Calculated properties

S1 Se5 Zr3 [P3m1, trigonal] was studied in r²SCAN+D3(BJ), where its volume of the conventional unit cell (Z = 1) equals 225.7 Å³ and its volume per atom equals 25.08 Å³.